HSEsol run on ZnSnP2 [P-4m2], (001)-plane biaxial strain: +2%, cell clamped out of plane finished: computed min. direct gap = 1.108 eV; vs experimental value: unstrained ZnSnP2 (I-42d): band gap = 1.66 eV
r2SCAN run on KTi5S8 [C2/m] finished: Fermi-level DOS projected onto Ti 3d orbitals (per eV per Ti atom) = 0.83, Fermi-level DOS projected onto S 3p orbitals (per eV per S atom) = 0.064